DFT results

compound; symmetry; case; method; remark; magnetic moment [μB/atom]
Mo3Fe2LiN6; #63; -; DFT (PBEsol); -; 0.0
Bi6AtO12; R-3; -; r²SCAN+rVV10; -; 0.1
PuThTe6; #38; -; r²SCAN+rVV10; -; 0.0
VZrPt2S8; P3m1; at 1 GPa; DFT (LDA); -; 0.1
Ti2Ag3; P4/nmm; (100) surface, 6.7 Å film; DFT (PBEsol); -; 0.2
hexagonal Gd2O2S; -; -; DFT (r2SCAN); -; 0.0
Ni2Nd3B2N3; #139; -; DFT (r2SCAN); 4f moments left out; 0.0
CoWP2O8; #11; -; r²SCAN+U; -; 0.0
Ru4PtPd4Co4; #87; in the Co4Pd4PtNi4 lattice; BEEF-vdW; -; 0.5
SiPN3; #4; -; r²SCAN+rVV10; -; 0.0
HfVGe; I4/mmm; -; DFT (r2SCAN); -; 0.0
MnSr2Br6; #14; -; r²SCAN+U+rVV10; -; 0.0
VAu; P4/nmm; -; r²SCAN+rVV10; -; 0.5
IrLa2K2O7; #167; -; DFT (r2SCAN); -; 0.0
(11-20) MnKSbI6 surface; #149; 15.1 Å thick film; DFT (LDA); -; 0.6
FeBaGeO6; #149; in the BaRuGeO6 lattice; DFT (PBEsol); -; 0.2